DFT results

| compound | space group | theory | result |
|---|---|---|---|
| CaY₃Se₄ | I4/mmm, tetragonal | r²SCAN | Ca 3d partial density of states at the Fermi level per eV per Ca atom 0.24; Y 4d partial density of states at the Fermi level per eV per Y atom 0.78; Se 4p partial density of states at the Fermi level per eV per Se atom 0.059 |
| SrCuAs₂ | P4/nmm, tetragonal | r²SCAN | Sr 4d partial density of states at the Fermi level per eV per Sr atom 0.26; Cu 3d partial density of states at the Fermi level per eV per Cu atom 0.40; As 4s partial density of states at the Fermi level per eV per As atom 0.025; As 4p partial density of states at the Fermi level per eV per As atom 0.69 |
| La4IrPt | C2/c | r²SCAN | La 5d partial density of states at the Fermi level per eV per La atom 1.09; La 4f partial density of states at the Fermi level per eV per La atom 0.097; Ir 5d partial density of states at the Fermi level per eV per Ir atom 0.20; Pt 5d partial density of states at the Fermi level per eV per Pt atom 0.11 |
| CuGe₃P₄ | Pmn2₁, orthorhombic | r²SCAN | Cu 3d partial density of states at the Fermi level per eV per Cu atom 0.026; Ge 4s partial density of states at the Fermi level per eV per Ge atom 0.064; Ge 4p partial density of states at the Fermi level per eV per Ge atom 0.091; P 3p partial density of states at the Fermi level per eV per P atom 0.086 |
| BaLaPt₈B₂ | P6/mmm, hexagonal | r²SCAN | Ba 5d partial density of states at the Fermi level per eV per Ba atom 0.13; La 5d partial density of states at the Fermi level per eV per La atom 0.12; La 4f partial density of states at the Fermi level per eV per La atom 0.028; Pt 5d partial density of states at the Fermi level per eV per Pt atom 0.20; B 2p partial density of states at the Fermi level per eV per B atom 0.15 |
| Hf₃Zr₂Si₄ | P2₁/c, monoclinic | r²SCAN | Hf 5d partial density of states at the Fermi level per eV per Hf atom 0.70; Zr 4d partial density of states at the Fermi level per eV per Zr atom 0.76; Si 3p partial density of states at the Fermi level per eV per Si atom 0.10 |
| Zr₂Rh₅Si₃ | Cmc2₁, orthorhombic | r²SCAN | Zr 4d partial density of states at the Fermi level per eV per Zr atom 0.55; Rh 4d partial density of states at the Fermi level per eV per Rh atom 0.52; Si 3p partial density of states at the Fermi level per eV per Si atom 0.20 |
| VNi₄Pt₄ | I4/mmm, tetragonal | r²SCAN | V 3d partial density of states at the Fermi level per eV per V atom 0.54; Ni 3d partial density of states at the Fermi level per eV per Ni atom 0.92; Pt 5d partial density of states at the Fermi level per eV per Pt atom 0.42 |
| La₂ScPt₃Si₄ | P-4m2, tetragonal | r²SCAN | La 5d partial density of states at the Fermi level per eV per La atom 0.44; La 4f partial density of states at the Fermi level per eV per La atom 0.084; Sc 3d partial density of states at the Fermi level per eV per Sc atom 0.71; Pt 5d partial density of states at the Fermi level per eV per Pt atom 0.21; Si 3p partial density of states at the Fermi level per eV per Si atom 0.28 |
| La₂Pd₄ZnGa₃ | P-4m2, tetragonal | r²SCAN | La 5d partial density of states at the Fermi level per eV per La atom 1.04; La 4f partial density of states at the Fermi level per eV per La atom 0.11; Pd 4d partial density of states at the Fermi level per eV per Pd atom 0.25; Zn 3d partial density of states at the Fermi level per eV per Zn atom 0.012; Ga 4s partial density of states at the Fermi level per eV per Ga atom 0.050; Ga 4p partial density of states at the Fermi level per eV per Ga atom 0.79 |
| SrIrP | P2₁3, cubic | r²SCAN | Sr 4d partial density of states at the Fermi level per eV per Sr atom 0.15; Ir 5d partial density of states at the Fermi level per eV per Ir atom 0.24; P 3p partial density of states at the Fermi level per eV per P atom 0.17 |
| La6RuPd2 | P21/c | r²SCAN | La 5d partial density of states at the Fermi level per eV per La atom 1.10; La 4f partial density of states at the Fermi level per eV per La atom 0.10; Ru 4d partial density of states at the Fermi level per eV per Ru atom 0.28; Pd 4d partial density of states at the Fermi level per eV per Pd atom 0.10 |
| Ca₂Ir₃PdGa₄ | P-4m2, tetragonal | r²SCAN | Ca 3d partial density of states at the Fermi level per eV per Ca atom 0.20; Ir 5d partial density of states at the Fermi level per eV per Ir atom 0.39; Pd 4d partial density of states at the Fermi level per eV per Pd atom 0.12; Ga 4s partial density of states at the Fermi level per eV per Ga atom 0.058; Ga 4p partial density of states at the Fermi level per eV per Ga atom 0.31 |
| Ag₂CuSbSe₄ | I-42m, tetragonal | r²SCAN+rVV10 | Ag 4d partial density of states at the Fermi level per eV per Ag atom 0.055; Cu 3d partial density of states at the Fermi level per eV per Cu atom 0.13; Sb 5s partial density of states at the Fermi level per eV per Sb atom 0.065; Sb 5p partial density of states at the Fermi level per eV per Sb atom 0.013; Se 4p partial density of states at the Fermi level per eV per Se atom 0.16 |
| Fe₂CoNi₅ | Pbam, orthorhombic | r²SCAN | Fe 3d partial density of states at the Fermi level per eV per Fe atom 0.17; Co 3d partial density of states at the Fermi level per eV per Co atom 0.36; Ni 3d partial density of states at the Fermi level per eV per Ni atom 0.35 |
| Ta5Nb5Ir2 | C2/m | r²SCAN | Ta 5d partial density of states at the Fermi level per eV per Ta atom 0.45; Nb 4d partial density of states at the Fermi level per eV per Nb atom 0.43; Ir 5d partial density of states at the Fermi level per eV per Ir atom 0.31 |
| ScZrZn2 | Cmcm | r²SCAN | Sc 3d partial density of states at the Fermi level per eV per Sc atom 0.97; Zr 4d partial density of states at the Fermi level per eV per Zr atom 1.05; Zn 3d partial density of states at the Fermi level per eV per Zn atom 0.015 |
| Sc2Mg3Zn3 | R3m | r²SCAN | Sc 3d partial density of states at the Fermi level per eV per Sc atom 0.80; Zn 3d partial density of states at the Fermi level per eV per Zn atom 0.008 |
| La2MgCoSb | P4/mmm | r²SCAN+rVV10 | La 5d partial density of states at the Fermi level per eV per La atom 0.47; La 4f partial density of states at the Fermi level per eV per La atom 0.098; Co 3d partial density of states at the Fermi level per eV per Co atom 0.18; Sb 5s partial density of states at the Fermi level per eV per Sb atom 0.014; Sb 5p partial density of states at the Fermi level per eV per Sb atom 0.31 |
| Hf4Ru5Sn | P4/mmm | r²SCAN | Hf 5d partial density of states at the Fermi level per eV per Hf atom 0.13; Ru 4d partial density of states at the Fermi level per eV per Ru atom 0.12; Sn 5s partial density of states at the Fermi level per eV per Sn atom 0.002; Sn 5p partial density of states at the Fermi level per eV per Sn atom 0.030 |
| Sc₂Rh₃Si₅ | C2/c, monoclinic | r²SCAN | Sc 3d partial density of states at the Fermi level per eV per Sc atom 0.50; Rh 4d partial density of states at the Fermi level per eV per Rh atom 0.39; Si 3p partial density of states at the Fermi level per eV per Si atom 0.17 |
| Cu3AsSe4 | I-42m | r²SCAN | Cu 3d partial density of states at the Fermi level per eV per Cu atom 0.19; As 4s partial density of states at the Fermi level per eV per As atom 0.11; As 4p partial density of states at the Fermi level per eV per As atom 0.027; Se 4p partial density of states at the Fermi level per eV per Se atom 0.27 |
| Mg₃MnNi₈ | R3m, rhombohedral | r²SCAN | Mn 3d partial density of states at the Fermi level per eV per Mn atom 0.31; Ni 3d partial density of states at the Fermi level per eV per Ni atom 0.84 |
| La₂Pt₃Ga₄Al | P-4m2, tetragonal | r²SCAN | La 5d partial density of states at the Fermi level per eV per La atom 0.79; La 4f partial density of states at the Fermi level per eV per La atom 0.094; Pt 5d partial density of states at the Fermi level per eV per Pt atom 0.29; Ga 4s partial density of states at the Fermi level per eV per Ga atom 0.036; Ga 4p partial density of states at the Fermi level per eV per Ga atom 0.52; Al 3p partial density of states at the Fermi level per eV per Al atom 0.26 |